Calculated properties

P-3m1 Sm2O2S(0001) on Fd-3m Si(111), fit 4 | r²SCAN+rVV10 with HSE06 band edges (remark: 4f levels left out) | VBO (Sm2O2S − Si) -2.26 eV | CBO (Sm2O2S − Si) 0.558 eV
Sb2AsS2(20-1) on top of orthorhombic BaTiO3(010) | r²SCAN+rVV10 with HSE06 band edges | VBO (Sb2AsS2 − BaTiO3) 2.99 eV | CBO (Sb2AsS2 − BaTiO3) 0.0815 eV
Y2MoO6(110) on top of CuGaS2(103) | r²SCAN+rVV10 with HSE06 band edges | VBO (Y2MoO6 − CuGaS2) -2.08 eV | CBO (Y2MoO6 − CuGaS2) -0.936 eV
AlAsO4(0001) on top of Si2N2O(010) | r²SCAN+rVV10 with HSE06 band edges | VBO (AlAsO4 − Si2N2O) -1.90 eV | CBO (AlAsO4 − Si2N2O) -2.32 eV
Fm-3m LiCl(100) on P63mc InN(10-10) | r²SCAN+rVV10 with HSE06 band edges | VBO (LiCl − InN) -2.33 eV | CBO (LiCl − InN) 4.88 eV
cubic ZnS(110) on top of SiC(110) (F-43m) | r²SCAN+rVV10 with HSE06 band edges | VBO (ZnS − SiC) -0.49 eV | CBO (ZnS − SiC) 0.69 eV
Cmcm Sr2Ta2O7(010) on Fddd Ag2SeO4(011) | r²SCAN+rVV10 with HSE06 band edges | VBO (Sr2Ta2O7 − Ag2SeO4) -1.12 eV | CBO (Sr2Ta2O7 − Ag2SeO4) 1.21 eV
rhombohedral MoS2(0001) on top of Mg2Sn(111) | r²SCAN+rVV10 with HSE06 band edges | VBO (MoS2 − Mg2Sn) -1.32 eV | CBO (MoS2 − Mg2Sn) 0.0453 eV
CdGeAs2(100) on top of InGaAs2(001) [zincblende (100)], fit 3 | r²SCAN+rVV10 (remark: not checked against measurements) | VBO (CdGeAs2 − InGaAs2) 0.02 eV | CBO (CdGeAs2 − InGaAs2) -0.10 eV
BaNiF6(11-20) on top of ZrCl2(0001) | r²SCAN+rVV10 with HSE06 band edges | VBO (BaNiF6 − ZrCl2) -3.48 eV | CBO (BaNiF6 − ZrCl2) -0.87 eV
Ca4As2O(001) on top of MgO(100) | r²SCAN+rVV10 with HSE06 band edges | VBO (Ca4As2O − MgO) 2.84 eV | CBO (Ca4As2O − MgO) -1.99 eV
MgI2(0001) on top of RbHoSe2(0001) | r²SCAN+rVV10 with HSE06 band edges (remark: 4f levels left out) | VBO (MgI2 − RbHoSe2) -4.04 eV | CBO (MgI2 − RbHoSe2) -2.46 eV
SrNb2O6(011) on top of tetragonal BaTiO3(100) | r²SCAN+rVV10 with HSE06 band edges | VBO (SrNb2O6 − BaTiO3) -0.465 eV | CBO (SrNb2O6 − BaTiO3) 0.761 eV
SrZn2P2(10-11) on top of BaMg2Bi2(10-11) | r²SCAN+rVV10 with HSE06 band edges | VBO (SrZn2P2 − BaMg2Bi2) -0.516 eV | CBO (SrZn2P2 − BaMg2Bi2) 0.359 eV
ZnCN2(110) on top of InP(110) | r²SCAN+rVV10 with HSE06 band edges | VBO (ZnCN2 − InP) -1.09 eV | CBO (ZnCN2 − InP) 2.45 eV
SrTiO3(100) on top of LaN(100) | r²SCAN+rVV10 with HSE06 band edges | VBO (SrTiO3 − LaN) -1.35 eV | CBO (SrTiO3 − LaN) 1.35 eV
Ba3As14(010) on top of Bi2Al4O9(100) | r²SCAN+rVV10 with HSE06 band edges | VBO (Ba3As14 − Bi2Al4O9) 1.06 eV | CBO (Ba3As14 − Bi2Al4O9) -1.04 eV
trigonal Si3N4(10-10) on top of La2Hf2O7(110) | r²SCAN+rVV10 with HSE06 band edges | VBO (Si3N4 − La2Hf2O7) 0.84 eV | CBO (Si3N4 − La2Hf2O7) 1.08 eV
AlAs(100) on top of In2S3(001) | r²SCAN+rVV10 with HSE06 band edges | VBO (AlAs − In2S3) 0.49 eV | CBO (AlAs − In2S3) 0.54 eV
SnO2(101) on top of PbZrO3(011) | r²SCAN+rVV10 with HSE06 band edges | VBO (SnO2 − PbZrO3) -1.27 eV | CBO (SnO2 − PbZrO3) -1.95 eV
Cm ScAl3N4(010) [wurtzite (11-20)] on Pmc21 InGaN2(010) [wurtzite (10-10)] | r²SCAN+rVV10 with HSE06 band edges | VBO (ScAl3N4 − InGaN2) -0.674 eV | CBO (ScAl3N4 − InGaN2) 2.77 eV
P-43m Cu3TaS4(110) on R-3 SbI3(01-12) | r²SCAN+rVV10 with HSE06 band edges | VBO (Cu3TaS4 − SbI3) 0.728 eV | CBO (Cu3TaS4 − SbI3) 1.39 eV
Ge2Sb2Te5(0001) on top of InN(0001)A | r²SCAN+rVV10 with HSE06 band edges | VBO (Ge2Sb2Te5 − InN) 1.53 eV | CBO (Ge2Sb2Te5 − InN) 1.18 eV
CoF2(100) on top of HfGeO4(001) | r²SCAN+rVV10 with HSE06 band edges | VBO (CoF2 − HfGeO4) 1.56 eV | CBO (CoF2 − HfGeO4) 0.29 eV
MgF2(100) on top of CaO(100) | r²SCAN+rVV10 with HSE06 band edges | VBO (MgF2 − CaO) -5.81 eV | CBO (MgF2 − CaO) -1.49 eV
MgCl2(0001) on top of Rb2ZnCl4(001) | r²SCAN+rVV10 with HSE06 band edges | VBO (MgCl2 − Rb2ZnCl4) -1.60 eV | CBO (MgCl2 − Rb2ZnCl4) -0.560 eV
BaTe2(112) on top of GaAs(110) | r²SCAN+rVV10 with HSE06 band edges | VBO (BaTe2 − GaAs) 0.312 eV | CBO (BaTe2 − GaAs) 0.0860 eV
P-3m1 Hf2N2S(0001) on P42/nmc ZrO2(101) | r²SCAN+rVV10 with HSE06 band edges | VBO (Hf2N2S − ZrO2) 2.18 eV | CBO (Hf2N2S − ZrO2) -1.76 eV
P42/nmc Zn3P2(001) on Pnma LaBO3(100) | r²SCAN+rVV10 with HSE06 band edges | VBO (Zn3P2 − LaBO3) 3.40 eV | CBO (Zn3P2 − LaBO3) -2.16 eV
KAgO(110) on top of hexagonal MoTe2(0001) | r²SCAN+rVV10 with HSE06 band edges | VBO (KAgO − MoTe2) 0.159 eV | CBO (KAgO − MoTe2) 1.91 eV
HfPdSn(110) on top of Si(110) | r²SCAN+rVV10 with HSE06 band edges | VBO (HfPdSn − Si) 0.197 eV | CBO (HfPdSn − Si) -0.338 eV
BaWO4(001) on top of InP(110), fit 2 | r²SCAN+rVV10 with HSE06 band edges | VBO (BaWO4 − InP) -3.12 eV | CBO (BaWO4 − InP) 1.71 eV